At the r2SCAN+U, Reuss's bound at 300 K level, HfVO₄ (C2/m, No. 12) shows a B_Reuss at 300 K at the r2SCAN+U level of 148.8 GPa.